Simulation summary

HSE06 hybrid DFT predicts that the Pd 3d5/2 photoelectron line of vysotskite (palladium sulfide) has an electron binding energy with the valence band edge E_v taken as zero of 333.78 eV. HSE06 hybrid DFT predicts that the Ta 4f7/2 photoelectron line of M-type gadolinium tantalate has an electron binding energy with the valence band edge E_v taken as zero of 22.48 eV.